3C-SiC in F-43m / PBE+D3(BJ) / volume of the unit cell (Z = 4) 83.47 Å³
CuZr$_{2}$Sb$_{3}$ in P-4m2 / SCAN+rVV10 / volume of the unit cell 129.5 Å³ / number of formula units Z 1
GaAl$_{3}$As$_{3}$Bi in R3m / DFT (PBEsol) / volume of the unit cell (hexagonal axes, 24 atoms) 596.3 Å³ / volume per atom 24.84 Å³
Ba$_{2}$VSe$_{4}$ in P2$_{1}$/m / PET-OMat-S (machine-learned potential) / volume of the unit cell 445.5 Å³ / number of formula units Z 2
SrGe$_{2}$ in I4/mmm / optB88-vdW / volume of the unit cell (Z = 2) 177.3 Å³ / volume per atom 29.55 Å³
TaRu in R-3m / DFT (PBEsol) / volume of the unit cell (hexagonal axes) 94.42 Å³ / number of atoms in the cell 6 / volume per atom 15.74 Å³
Pb5Se4Te in I4/mmm / DFT (LDA) / volume of the unit cell (20 atoms) 562.2 Å³ / volume per atom 28.11 Å³
NbZrSe$_{2}$Te$_{2}$ in C2/m / r2SCAN+D3(BJ) / volume of the unit cell 314.7 Å³ / number of formula units Z 2 / volume per atom 26.22 Å³
PaSe$_{2}$Br in P2$_{1}$/m / optB86b-vdW / volume of the unit cell 220.1 Å³ / number of atoms in the cell 8
MgZnTh$_{2}$N$_{4}$ in Pmm2 / PET-OMat-S+D3(BJ) (machine-learned potential) / volume of the unit cell 123.7 Å³ / number of formula units Z 1
Ga$_{2}$AlAsSe$_{2}$S in Cm / PET-OMAD-S (machine-learned potential) / volume of the unit cell (Z = 2) 330.7 Å³
WMoO$_{6}$ in P42$_{1}$2 / DFT (PBEsol) / volume of the unit cell 215.7 Å³ / number of formula units Z 2
Pd$_{3}$Fe$_{7}$ in C2/m / PET-OMat-S (machine-learned potential) / volume of the unit cell 262.0 Å³ / number of atoms in the cell 20
Ge$_{3}$Si$_{3}$N$_{8}$ in R-3m / DFT (PBE) / volume of the unit cell (hexagonal axes) 390.3 Å³ / number of formula units Z 3
Sc$_{5}$Se$_{5}$S in C2/m / DFT (r2SCAN) / volume of the unit cell 469.5 Å³ / number of atoms in the cell 22
Ta$_{2}$Co$_{3}$Si in P6$_{3}$/mmc / DFT (r2SCAN) / volume of the unit cell (Z = 2) 149.9 Å³ / volume per atom 12.49 Å³
Bi$_{2}$Se$_{3}$ in P2$_{1}$/m / hybrid DFT (HSE06) / volume of the unit cell 325.1 Å³ / number of formula units Z 2
AlTe in Fm-3m / OFR2 / volume of the unit cell (Z = 4) 194.5 Å³ / volume per atom 24.31 Å³
InPS in P2$_{1}$/m / MACE-MPA-0 (machine-learned potential) / volume of the unit cell 127.9 Å³ / number of formula units Z 2 / volume per atom 21.32 Å³
Hg$_{4}$SiO$_{4}$ in C2/c / r2SCAN+rVV10 / volume of the unit cell 612.7 Å³ / number of atoms in the cell 36
delta-Ti$_{3}$Hg in Pm-3m / DFT (r2SCAN) / volume of the unit cell (Z = 1) 72.00 Å³
BeHg$_{2}$Te$_{3}$ in Cmc2$_{1}$ / PET-OMat-S+D3(BJ) (machine-learned potential) / volume of the unit cell (24 atoms) 714.6 Å³
AuSi$_{2}$P$_{3}$ in Cc / r2SCAN+rVV10 / volume of the unit cell 454.3 Å³ / number of atoms in the cell 24 / volume per atom 18.93 Å³
MoCu in Pmma / DFT (PBEsol) / volume of the unit cell 53.62 Å³ / number of atoms in the cell 4
BaLaIn2 in Imm2 / DFT (r2SCAN) / volume of the unit cell 535.8 Å³ / number of atoms in the cell 16
CoSe in P6$_{3}$/mmc / PET-OMAD-S (machine-learned potential) / volume of the unit cell (4 atoms) 55.59 Å³
Ru$_{5}$Rh in P-6m2 / DFT (LDA) / volume of the unit cell (6 atoms) 78.91 Å³
β-RbCrCl$_{3}$ in C2/m / hybrid DFT (HSE06) / volume of the unit cell 568.1 Å³ / number of formula units Z 4
Mg2PuN3 in Pnma, orthorhombic / DFT (r2SCAN) / volume of the unit cell (Z = 4) 285.4 Å³
AgCuSe in P4/nmm / r2SCAN+rVV10 / volume of the unit cell (Z = 2) 103.4 Å³ / volume per atom 17.23 Å³
CsPt$_{5}$IrTe$_{2}$S$_{10}$ in P2/m / r2SCAN+rVV10 / volume of the unit cell 542.6 Å³ / number of formula units Z 1
In$_{6}$N$_{2}$P$_{3}$As in P3m1 / hybrid DFT (HSE06) / volume of the unit cell (Z = 1) 269.7 Å³ / volume per atom 22.47 Å³